When Mo3SSe4Te (Cm, No. 8) is calculated with GFN1-xTB (tight binding) (remark: doubtful: it relaxed to a cell whose proportions differ from the given one's by over 8%), the unit cell volume (Z = 2) is 353.3 Å³.

When NbCrSn4 (F222) is calculated with r2SCAN meta-GGA, the unit cell volume is 1053 Å³ and the number of atoms in the cell is 48.

When YLu5Ru4In2 (I4/mmm, No. 139) is calculated with r2SCAN meta-GGA, the unit cell volume (Z = 2) is 495.6 Å³.

We ran DFT-LDA on PdAl2Ge2 (P-3m1, No. 164) and found that its unit cell volume (5 atoms) is 86.88 Å³.

We ran DFT-LDA on Mg5CdTeS2Se3 (Pmm2, No. 25) and found that its unit cell volume (Z = 1) is 246.1 Å³ and its volume per atom is 20.51 Å³.

We ran HSE06 hybrid DFT on Ta3WTi2C6 (P-3m1, No. 164) and found that its unit cell volume (Z = 1) is 126.5 Å³.

We ran r2SCAN+SOC on PbLaS2F (P4/nmm, No. 129) and found that its unit cell volume (Z = 2) is 242.7 Å³.

We ran MACE-MPA-0 (machine-learned potential) on SrNiCuSi (P63mc, No. 186) and found that its unit cell volume (8 atoms) is 155.4 Å³.

When B2 ScRh (Pm-3m, No. 221) is calculated with vdW-DF3-opt2, the unit cell volume is 32.78 Å³, the number of atoms in the cell is 2 and the volume per atom is 16.39 Å³.

We ran DFT (PBEsol) on ordered Ta0.5Nb0.5W (Fm-3m, No. 225) and found that its unit cell volume is 263.4 Å³, its number of atoms in the cell is 16 and its volume per atom is 16.46 Å³.

We ran r2SCAN+U on orthorhombic chromium molybdate (Pbcn, No. 60) and found that its unit cell volume is 1091 Å³, its number of atoms in the cell is 68 and its volume per atom is 16.05 Å³.

When NiGa5 (I4/mcm, No. 140) is calculated with r2SCAN meta-GGA, the unit cell volume (24 atoms) is 378.0 Å³ and the volume per atom is 15.75 Å³.